Simulation summary

rhombohedral Fe₁₇Gd₂N₃ in R3̄m
functional: DFT-r2SCAN
magnetisation: 1.29 T
spin polarisation at Fermi level: 9 %